LiVO(PO4) [P-1]
functional: r2SCAN+U shifted to the HSE06 gap
refractive index at 589 nm (at 33° from c): 1.82
refractive index at 589 nm (at 39° from a): 1.82
refractive index at 589 nm (at 5° from b): 2.05

PdPt [#141]
functional: DFT (PBEsol)
density of states within about 0.2 eV of the Fermi level: 1.912 states/eV per atom
mean Fermi velocity: 2.904 10⁵ m/s
Drude plasma energy (mean over directions): 6.602 eV
Drude plasma energy (in the basal plane): 6.932 eV
Drude plasma energy (along c): 5.888 eV
resistivity times mean free path, ρλ (mean over directions): 4.438 10⁻¹⁶ Ω m²

BaLa2O4 [P3m1]
functional: r2SCAN+rVV10
formation energy: -3.45 eV/atom

Pd3Ga2 [R-3m]
functional: r2SCAN meta-GGA
states at the Fermi level per eV per atom of its element (Pd 4d): 0.13
states at the Fermi level per eV per atom of its element (Ga 4s): 0.030
states at the Fermi level per eV per atom of its element (Ga 4p): 0.19

Al$_2$ZnMgBa [#44]
functional: r2SCAN meta-GGA
field gradient Vzz (Ba): 4.86 ×10²¹ V/m²
field gradient's asymmetry (Ba): 0.19
quadrupole coupling size (Ba): 27.8 MHz
highest NQR line (Ba): 14.0 MHz
field gradient Vzz (Mg): -0.73 ×10²¹ V/m²
field gradient's asymmetry (Mg): 0.79

ZnPdNb [#63]
functional: r2SCAN meta-GGA
unscreened plasma energy of free electrons: 5.54 eV
least unscreened plasma energy over polarisations: 4.35 eV
lowest plasmon: 13.82 eV
plasmonic quality −ε1/ε2 at 633 nm: 0.65
sunlight absorbed by an opaque piece: 34 %
daylight through a 10 nm film: 25 %

Al$_2$Zn$_3$Au$_8$ [#65]
functional: r2SCAN meta-GGA
volume: 17.2 Å³/atom

AlLiO$_2$ [#122]
functional: DFT (PBEsol)
lowest optical phonon at the zone centre (negative if imaginary): 290.9 cm⁻¹
mean electronic relative permittivity: 2.871
long-wavelength refractive index (mean over directions): 1.694
birefringence (extraordinary less ordinary index): 0.021
lab value: AlLiO2 (phase not stated): refractive index 1.606 (at 589 nm, along c)

La$_3$Ge$_4$ [#71]
functional: r2SCAN meta-GGA
plasma frequency: 2.86 eV
rms Fermi velocity: 4.11 ×10⁵ m/s
resistivity times mean free path: 27.2 ×10⁻¹⁶ Ω m²
lowest plasma frequency: 2.21 eV
highest plasma frequency: 3.75 eV
resistivity times mean free path along best axis: 15.5 ×10⁻¹⁶ Ω m²

amorphous Si4O5N2, N vacancy, mean over sites
functional: HSE06 hybrid DFT
remark: this method failed its lab check in oxides; a learned potential made the glass; HSE06 spreads holes too much in silica
effective correlation energy U (charge 0): 0.25 eV

cubic Laves phase Mg$_2$Gd, 155Gd Mössbauer resonance
functional: r2SCAN meta-GGA
isomer shift against a source in SmPd3 (Gd): 0.31 mm/s
quadrupole coupling (Gd): 2.93 mm/s
field gradient Vzz (Gd): 6.66 ×10²¹ V/m²
field gradient's asymmetry (Gd): 0.00

AgLaSi [#71]
functional: r2SCAN meta-GGA
electrons per atom (filled shells, Si 3p): 3.1
band centre from the Fermi level (filled shells, Si 3p): -2.45 eV

MnSrAsF [#129]
functional: r2SCAN meta-GGA
magnetic moment: 0.00 μB/atom

YC$_{12}$ [#225], at the lattice parameters of YB$_{12}$
functional: r2SCAN meta-GGA
mean distance to the nearest neighbour: 1.581 Å
mean distance from the C site to its 5 nearest neighbours: 1.822 Å

NiCoFe$_4$ [#156]
functional: G0W0 from PBEsol
lifetime of electrons at 2 eV by G0W0 from PBEsol: 2.9 fs
inelastic mean free path of electrons at 2 eV by G0W0 from PBEsol: 1.0 nm
inelastic mean free path of electrons at 5 eV by G0W0 from PBEsol: 1.1 nm
lifetime of holes at 2 eV by G0W0 from PBEsol: 3.8 fs
inelastic mean free path of holes at 2 eV by G0W0 from PBEsol: 0.5 nm
ratio of majority to minority electrons' paths at 2 eV by G0W0 from PBEsol: 32.2

Ta2Pd3Pt2 [C2/m]
functional: r2SCAN meta-GGA
mean interband ε2 from 800 to 2500 nm: 24